Calculated properties

1. Fr2HgF6 (Fm-3m): r2SCAN sizes of spin moments (with spin-orbit coupling, Hg) 0.57 μB, sizes of spin moments (with spin-orbit coupling, F) 0.23 μB
2. tetragonal Ti₂FeCoIr₂Al₂ (P-4m2): r2SCAN sizes of spin moments (with spin-orbit coupling, Co) 1.39 μB
3. monoclinic Tl₃Sc₂PuTe₆ (C2/m): r2SCAN+rVV10 sizes of spin moments (with spin-orbit coupling, Pu) 4.78 μB
4. cubic Rb₂PaUSe₆ (Fm-3m): r2SCAN+rVV10 sizes of spin moments (with spin-orbit coupling, U) 1.16 μB
5. tetragonal CePt₂Ge₂ (P4/nmm): r2SCAN sizes of spin moments (with spin-orbit coupling, Ce) 0.92 μB
6. monoclinic Ba₈ZnSn₂ (C2/m): r2SCAN sizes of spin moments (with spin-orbit coupling, Zn) 0.27 μB
7. orthorhombic FrLaMnTe₃ (Cmcm): r2SCAN+rVV10 sizes of spin moments (with spin-orbit coupling, Mn) 4.31 μB
8. cubic HfTaZn₄ (F-43m): r2SCAN sizes of spin moments (with spin-orbit coupling, Hf) 0.27 μB, sizes of spin moments (with spin-orbit coupling, Ta) 0.61 μB